DFT results

- orthorhombic LiGaS2 (lithium gallium sulfide) (space group Fdd2): DFT-LDA (remark: doubtful: it includes the strain energy of another functional's geometry) energy per atom referenced to the Pmn21 atomic arrangement -94.61 meV per atom